DFT results

According to r2SCAN+rVV10, the (100) surface of KNaMg2F6 [Fm-3m] has a surface energy of 0.68 J m-2.
According to r²SCAN, chalcopyrite AgAlS2(110) (S termination above AgAl) has a surface energy of 0.57 J m-2.
At the r²SCAN level, A15 V3Sb(321) shows a surface energy of 2.31 J m-2.
According to PBEsol, tetragonal Na3AuO2(100) [P42/mnm, #136] (film 14.5 angstroms in thickness) has a surface energy of 0.53 J m-2.
According to r²SCAN, pyrochlore Cd2Ta2O7(110) has a surface energy of 1.57 J m-2.
At the r2SCAN+rVV10 level, orthorhombic Ba2YGaTe5(010) [Cmc21, #36] shows a surface energy of 0.46 J m-2.
According to r2SCAN+rVV10, monoclinic YMo2SbO9(010) [C2/c, #15] has a surface energy of 0.56 J m-2.
According to r²SCAN, the (110) surface of Tb5AgTl4 [P4/mmm] has a surface energy of 0.90 J m-2.